DFT results

According to r2SCAN+rVV10, chalcopyrite ZnSnAs2 in I-42d has an E_form of -0.25 eV/atom. Experiment gives ZnSnAs2 (I-42d) a formation enthalpy of -58.6 kJ/mol, or -0.152 eV/atom.
At the DFT-r2SCAN level, HP-clinoenstatite magnesium metasilicate shows a percentage lattice strain Δa/a at 1% volume dilatation of 0.38, a per cent change in b-axis length for a unit-cell volume change of 1 per cent of 0.39 and a Δc/c (%) per 1% ΔV/V of 0.33.
At the r2SCAN+rVV10 level, PtV2Te3 in Pmmn, no. 59 shows a maximum local magnetic moment of 2.10 μB, a magnetic polarization J of 0.00 T, a magnitude of the spin polarization at the Fermi level of 0.00 % and an energy advantage of parallel spin alignment over the best alternative arrangement of -8.4 meV per magnetic atom.
At the DFT-r2SCAN level, Ba2Sc2Sn2O in I4/mmm, no. 139 shows an avg. Bader vol. (Ba) of 30.9 Å3, an avg. Bader vol. (Sc) of 12.3 Å3, an avg. Bader vol. (Sn) of 46.4 Å3 and an avg. Bader vol. (O) of 15.4 Å3.